r2SCAN meta-GGA run on NbVIr₂ in P4/mmm, No. 123 finished: hull distance = 30 meV atom⁻¹, E_coh per atom = 6.92 eV/atom, total density of states (TDOS) at EF = 0.67 per eV per atom, unrenormalized Sommerfeld coefficient γ0 = 6.36 mJ/(mol K²), ρ = 14.69 g/cm3, SOC-corrected formation energy = -0.582 eV/atom